compound	symmetry	method	reflectance (λ = 450 nm) [%]	reflectance (λ = 550 nm) [%]	reflectance (λ = 633 nm) [%]	reflectance (λ = 650 nm) [%]
TaIr<sub>2</sub>Pd	P4/mmm, no. 123	r²SCAN	62	60	56	55